Calculated properties

HoCuIn [P-62m, #189] was studied in r2SCAN, where its convex hull distance ΔE_hull equals 0.0 meV per atom, its DOS at the Fermi level equals 0.35 per eV per atom, its unrenormalised electronic heat capacity coefficient equals 2.52 mJ/(mol K²) and its density equals 9.28 g cm⁻³.

Within r2SCAN, HfMoAs [P-62m] is found to have a convex hull distance ΔE_hull of 27 meV per atom, a cohesive energy of 5.69 eV/atom, a DOS at the Fermi level of 0.34 per eV per atom, an unrenormalised electronic heat capacity coefficient of 2.40 mJ/(mol K²), a density of 11.51 g cm⁻³ and a ΔEf with SOC of -0.741 eV/atom.

Within r2SCAN, CoPdPtAu [P4mm, #99] is found to have a convex hull distance ΔE_hull of 73 meV per atom, a cohesive energy of 4.53 eV/atom, a DOS at the Fermi level of 0.54 per eV per atom, an unrenormalised electronic heat capacity coefficient of 5.12 mJ/(mol K²), a density of 15.56 g cm⁻³ and a ΔEf with SOC of -0.047 eV/atom.

Within r2SCAN, LaCo2SiP [I4mm] is found to have a convex hull distance ΔE_hull of 83 meV per atom, a cohesive energy of 5.13 eV/atom, a DOS at the Fermi level of 0.49 per eV per atom, an unrenormalised electronic heat capacity coefficient of 5.80 mJ/(mol K²) and a density of 6.65 g cm⁻³.

Within r2SCAN+rVV10, Sr2YPd3Sb4 [P-4m2, #115] is found to have a convex hull distance ΔE_hull of 97 meV per atom, a cohesive energy of 4.20 eV/atom, a DOS at the Fermi level of 0.50 per eV per atom, an unrenormalised electronic heat capacity coefficient of 11.8 mJ/(mol K²), a density of 7.07 g cm⁻³ and a ΔEf with SOC of -0.918 eV/atom.

Within r2SCAN+rVV10, AuSn3P [P2_1/m, #11] is found to have a convex hull distance ΔE_hull of 92 meV per atom, a cohesive energy of 3.55 eV/atom, a DOS at the Fermi level of 0.29 per eV per atom, an unrenormalised electronic heat capacity coefficient of 3.35 mJ/(mol K²), a density of 7.77 g cm⁻³ and a ΔEf with SOC of 0.003 eV/atom.

Within r2SCAN, MoMnAs [F-43m] is found to have a convex hull distance ΔE_hull of 221 meV per atom, a cohesive energy of 4.01 eV/atom, a DOS at the Fermi level of 0.13 per eV per atom, an unrenormalised electronic heat capacity coefficient of 0.93 mJ/(mol K²) and a density of 8.50 g cm⁻³.

Within r2SCAN, SrMg5In7 [Imm2, #44] is found to have a convex hull distance ΔE_hull of 38 meV per atom, a cohesive energy of 2.30 eV/atom, a DOS at the Fermi level of 0.35 per eV per atom, an unrenormalised electronic heat capacity coefficient of 10.5 mJ/(mol K²) and a density of 5.20 g cm⁻³.

Bi2Te2Cl [C2/m, #12] was studied in r2SCAN+rVV10, where its convex hull distance ΔE_hull equals 90 meV per atom, its cohesive energy equals 2.72 eV/atom, its DOS at the Fermi level equals 0.18 per eV per atom, its unrenormalised electronic heat capacity coefficient equals 2.15 mJ/(mol K²), its density equals 6.73 g cm⁻³ and its ΔEf with SOC equals -0.405 eV/atom.

Within r2SCAN, SrPd2AsP [I4/mmm] is found to have a convex hull distance ΔE_hull of 22 meV per atom, a cohesive energy of 4.11 eV/atom, a DOS at the Fermi level of 0.36 per eV per atom, an unrenormalised electronic heat capacity coefficient of 4.30 mJ/(mol K²) and a density of 7.03 g cm⁻³.

Ca3Pt2Zn3 [Pnma, #62] was studied in r2SCAN, where its convex hull distance ΔE_hull equals 6 meV per atom, its cohesive energy equals 3.47 eV/atom, its DOS at the Fermi level equals 0.39 per eV per atom, its unrenormalised electronic heat capacity coefficient equals 7.36 mJ/(mol K²), its density equals 6.77 g cm⁻³ and its ΔEf with SOC equals -0.700 eV/atom.

Within r2SCAN, TiNbIrPt [Pmmm] is found to have a convex hull distance ΔE_hull of 84 meV per atom, a cohesive energy of 6.74 eV/atom, a DOS at the Fermi level of 0.90 per eV per atom, an unrenormalised electronic heat capacity coefficient of 8.52 mJ/(mol K²), a density of 14.11 g cm⁻³ and a ΔEf with SOC of -0.753 eV/atom.

YNi4Al8 [I4/mmm, #139] was studied in r2SCAN, where its convex hull distance ΔE_hull equals 6 meV per atom, its cohesive energy equals 4.58 eV/atom, its DOS at the Fermi level equals 0.33 per eV per atom, its unrenormalised electronic heat capacity coefficient equals 10.3 mJ/(mol K²) and its density equals 4.87 g cm⁻³.

Within r2SCAN, Sr3Ir4Si4 [Immm, #71] is found to have a convex hull distance ΔE_hull of 82 meV per atom, a cohesive energy of 5.58 eV/atom, a DOS at the Fermi level of 0.33 per eV per atom, an unrenormalised electronic heat capacity coefficient of 8.5 mJ/(mol K²), a density of 8.71 g cm⁻³ and a ΔEf with SOC of -0.782 eV/atom.

BaAlGe [P2_13, #198] was studied in r2SCAN, where its convex hull distance ΔE_hull equals 84 meV per atom, its cohesive energy equals 3.66 eV/atom, its DOS at the Fermi level equals 0.17 per eV per atom, its unrenormalised electronic heat capacity coefficient equals 1.20 mJ/(mol K²) and its density equals 4.55 g cm⁻³.

Ca3Pd7Cu2 [R-3m] was studied in r2SCAN, where its convex hull distance ΔE_hull equals 10 meV per atom, its cohesive energy equals 4.12 eV/atom, its DOS at the Fermi level equals 0.36 per eV per atom, its unrenormalised electronic heat capacity coefficient equals 10.3 mJ/(mol K²) and its density equals 7.72 g cm⁻³.

Within r2SCAN+rVV10, Ba3TiAs3 [Cmce, #64] is found to have a convex hull distance ΔE_hull of 35 meV per atom, a cohesive energy of 4.26 eV/atom, a DOS at the Fermi level of 0.37 per eV per atom, an unrenormalised electronic heat capacity coefficient of 6.09 mJ/(mol K²) and a density of 4.96 g cm⁻³.

Y3NbPd12 [P4/mmm, #123] was studied in r2SCAN, where its convex hull distance ΔE_hull equals 0.0 meV per atom, its cohesive energy equals 5.03 eV/atom, its DOS at the Fermi level equals 0.18 per eV per atom, its unrenormalised electronic heat capacity coefficient equals 6.7 mJ/(mol K²) and its density equals 10.2 g cm⁻³.

Within r2SCAN+rVV10, Cs2KAg2Br7 [I4/mmm, #139] is found to have a convex hull distance ΔE_hull of 31 meV per atom, a cohesive energy of 2.82 eV/atom, a DOS at the Fermi level of 0.18 per eV per atom, an unrenormalised electronic heat capacity coefficient of 5.0 mJ/(mol K²) and a density of 4.51 g cm⁻³.

Ni2Sn3 [R-3c, #167] was studied in r2SCAN, where its convex hull distance ΔE_hull equals 54 meV per atom, its cohesive energy equals 3.93 eV/atom, its DOS at the Fermi level equals 0.52 per eV per atom, its unrenormalised electronic heat capacity coefficient equals 6.15 mJ/(mol K²), its density equals 8.05 g cm⁻³ and its ΔEf with SOC equals -0.111 eV/atom.

Ba2CaInTe5 [Cmc2_1, #36] was studied in r2SCAN+rVV10, where its convex hull distance ΔE_hull equals 84 meV per atom, its cohesive energy equals 3.85 eV/atom, its DOS at the Fermi level equals 0.53 per eV per atom, its unrenormalised electronic heat capacity coefficient equals 11.16 mJ/(mol K²), its density equals 5.43 g cm⁻³ and its ΔEf with SOC equals -1.434 eV/atom.

Pd9InSn2 [P4/mmm, #123] was studied in r2SCAN, where its convex hull distance ΔE_hull equals 12 meV per atom, its cohesive energy equals 4.31 eV/atom, its DOS at the Fermi level equals 0.56 per eV per atom, its unrenormalised electronic heat capacity coefficient equals 16.0 mJ/(mol K²), its density equals 11.32 g cm⁻³ and its ΔEf with SOC equals -0.485 eV/atom.

Within r2SCAN, TiTaSnC [P-6m2, #187] is found to have a convex hull distance ΔE_hull of 58 meV per atom, a cohesive energy of 6.48 eV/atom, a DOS at the Fermi level of 0.55 per eV per atom, an unrenormalised electronic heat capacity coefficient of 5.20 mJ/(mol K²), a density of 9.86 g cm⁻³ and a ΔEf with SOC of -0.604 eV/atom.

W3MoTe2Se2S4 [P3m1] was studied in r2SCAN+rVV10, where its convex hull distance ΔE_hull equals 94 meV per atom, its cohesive energy equals 5.09 eV/atom, its DOS at the Fermi level equals 0.06 per eV per atom, its unrenormalised electronic heat capacity coefficient equals 1.7 mJ/(mol K²), its density equals 8.06 g cm⁻³ and its ΔEf with SOC equals -0.574 eV/atom.

MgGaSn4 [P21/c] was studied in r2SCAN, where its convex hull distance ΔE_hull equals 207 meV per atom, its cohesive energy equals 2.80 eV/atom, its DOS at the Fermi level equals 0.43 per eV per atom, its unrenormalised electronic heat capacity coefficient equals 6.06 mJ/(mol K²), its density equals 6.23 g cm⁻³ and its ΔEf with SOC equals 0.138 eV/atom.

La2Fe2I [P6_3/mmc, #194] was studied in r2SCAN+rVV10, where its convex hull distance ΔE_hull equals 71 meV per atom, its cohesive energy equals 4.40 eV/atom, its DOS at the Fermi level equals 0.36 per eV per atom, its unrenormalised electronic heat capacity coefficient equals 4.30 mJ/(mol K²), its density equals 6.44 g cm⁻³ and its ΔEf with SOC equals -0.443 eV/atom.

Eu2CuTe4 [P-4m2, #115] was studied in r2SCAN+rVV10, where its convex hull distance ΔE_hull equals 0.0 meV per atom, its cohesive energy equals 3.89 eV/atom, its DOS at the Fermi level equals 0.67 per eV per atom, its unrenormalised electronic heat capacity coefficient equals 11.06 mJ/(mol K²), its density equals 7.46 g cm⁻³ and its ΔEf with SOC equals -1.183 eV/atom.

Within r2SCAN, Ba2Ag3Sn5 [P-4m2, #115] is found to have a convex hull distance ΔE_hull of 87 meV per atom, a cohesive energy of 3.25 eV/atom, a DOS at the Fermi level of 0.31 per eV per atom, an unrenormalised electronic heat capacity coefficient of 7.4 mJ/(mol K²), a density of 6.86 g cm⁻³ and a ΔEf with SOC of -0.351 eV/atom.

Within r2SCAN, MoPd12In3 [P4/mmm, #123] is found to have a convex hull distance ΔE_hull of 15 meV per atom, a cohesive energy of 4.26 eV/atom, a DOS at the Fermi level of 0.45 per eV per atom, an unrenormalised electronic heat capacity coefficient of 17.1 mJ/(mol K²) and a density of 11.36 g cm⁻³.

EuTeO4 [P2, #3] was studied in r2SCAN, where its convex hull distance ΔE_hull equals 78 meV per atom, its cohesive energy equals 4.61 eV/atom, its DOS at the Fermi level equals 0.72 per eV per atom, its unrenormalised electronic heat capacity coefficient equals 10.20 mJ/(mol K²), its density equals 6.35 g cm⁻³ and its ΔEf with SOC equals -1.971 eV/atom.

LiTi2Br8 [C2/m, #12] was studied in r2SCAN+U+rVV10, where its convex hull distance ΔE_hull equals 117 meV per atom, its DOS at the Fermi level equals 0.46 per eV per atom, its unrenormalised electronic heat capacity coefficient equals 12.0 mJ/(mol K²) and its density equals 3.52 g cm⁻³.

Sr8Cu2Au [C2/m] was studied in r2SCAN, where its convex hull distance ΔE_hull equals 64 meV per atom, its cohesive energy equals 2.45 eV/atom, its DOS at the Fermi level equals 0.74 per eV per atom, its unrenormalised electronic heat capacity coefficient equals 19.2 mJ/(mol K²), its density equals 3.54 g cm⁻³ and its ΔEf with SOC equals -0.128 eV/atom.